## CrNi₅As (space group P4/mmm)
r2SCAN results
spectral extent of optical hyperbolicity: 0.00 eV
interband ε_2 averaged over 800–2500 nm: 46

## Sr₂RhO₄ (space group I4/mmm)
r2SCAN results
spectral extent of optical hyperbolicity: 0.94 eV
interband ε_2 averaged over 800–2500 nm: 0.30